Crystal; Symmetry; Functional; Remark; Formation energy from the elements [eV/atom]
trigonal CdLaAu2Zn2; #164; DFT-PBEsol; doubtful: it relaxed to a cell whose proportions differ from the given one's by over 8%; -0.5